First-principles data

Formula	Symmetry	Theory	abs(E_VBM↑ − E_VBM↓) [eV]	Separation of the spin-resolved conduction band edges Ec↑ and Ec↓ [eV]	QP weight at the VBM	Quasiparticle weight at the conduction band minimum
rhombohedral CoCuLa2O6	R-3, no. 148	GW (G0W0 from r²SCAN)	0.00	0.03	0.60	0.58